DFT results

Within DFT-r2SCAN, Br3 I2 Li5 (I4/mmm) is found to have a formation energy of -1.57 eV per atom.
Within DFT-HSE06, Ba2 Cu3 Ho1 O6 (P4/mmm) is found to have a volume of 14.7 Å³ per atom.
K2 Ni1 P1 (P2_1/m) was studied in r2SCAN+rVV10, where its density equals 2.10 g/cm³, its cohesive energy equals 2.96 eV/atom and its states at Fermi level equals 0.277 per eV per atom.
CdZn2S3 (P3m1) was studied in DFT (LDA), where its formation energy equals -0.80 eV per atom.
CoCu2 (C2/m) was studied in EAM (force field), where its shear modulus (Hill average) equals 57.87 GPa and its Young's modulus (Hill average) equals 150.7 GPa.
Within DFT-PBEsol, Ag2 H1 (P-3m1) is found to have a volume of 12.1 Å³ per atom.
Within self-consistent phonons (a learned potential corrected by r2SCAN, on DFT's structure as the potential relaxed it when warm), ZrV2O7 (zirconium vanadate) (R-3) (temperature: 300) is found to have a temperature from which it is stable by SCPH in a potential corrected to r2SCAN of 0.0 K and an anharmonicity σ, without zero-point motion, at 300 K by SCPH in a potential corrected to r2SCAN of 0.28.
Within r2SCAN+rVV10, Cu2 Fe1 Ga1 S4 (C2) is found to have a magnetic moment of 0.00 μB per atom.
Al3 Li2 N1 O4 (R-3m) was studied in time-dependent r2SCAN, where its main peak of electron energy loss by TDDFT equals 24.9 eV.
Within DFT-PBEsol, TiRe (Pm-3m) is found to have a density of states within about 0.4 eV of the Fermi level of 0.874 states/eV per atom, a shear modulus (Hill average) of 88.21 GPa, a Young's modulus (Hill average) of 236.8 GPa, an elastic constant C11 of 394.5 GPa, an elastic constant C12 of 177.9 GPa and an elastic constant C44 of 76.89 GPa.
Pb1 S2 Ta1 (P6_3/mmc) was studied in DFT-r2SCAN, where its phonon-limited resistivity at 300 K along the best direction equals 16.06 μΩ cm.
B2 MgAg was studied in isotropic Eliashberg theory in PBEsol, where its superconducting temperature by isotropic Eliashberg theory equals 0.0 K.